Computed values

TaV5Pt2 (P-4m2) by r2SCAN => bulk modulus B$_{0}$ 209 GPa
TlCe(CO3)2 (C2/c) by r2SCAN+U => spin splitting between the valence band edges 2.06 eV, energy separation between the spin-up and spin-down conduction band minima 0.72 eV
monoclinic BaN$_{2}$ (C2/c, no. 15) by HSE06 => D(E) averaged from about 0.2 eV below to about 0.2 eV above E$_{F}$ 0.366 states/eV per atom
antiperovskite Ca$_{3}$PN (Pnma, no. 62) by r2SCAN shifted to the HSE06 gap => n$_{∞}$ 2.52, electronic part of the relative permittivity (ε$_{el}$) 6.34, refractive index n (λ = 589 nm) 2.81, long-wavelength refractive-index anisotropy 0.025, birefringence at 589 nm 0.062, photon energy at which the direct absorption coefficient reaches 1 μm⁻¹ 2.23 eV
Sn(110) [I4$_{1}$/amd] grown on NaScO$_{2}$(0001) [R-3m] by r2SCAN+rVV10 (remark: this method failed a lab check: work of separation) => interfacial work of separation 0.377 J/m²
parapierrotite (TlSb$_{5}$S$_{8}$) by r2SCAN+rVV10 => per-atom electron population of the occupied S(3p) states 4.6, centroid of the occupied S 3p PDOS (E$_{VBM}$ = 0) -2.46 eV
Mn12O7F17 (P1) by r2SCAN+U => VB1–VB2 splitting in the spin channel of the VBM 0.15 eV
Ca2TiMoO6 (P21/c) by r2SCAN+U => convex hull distance ΔE$_{hull}$ 4 meV/atom, D$_{calc}$ 4.59 g/cm³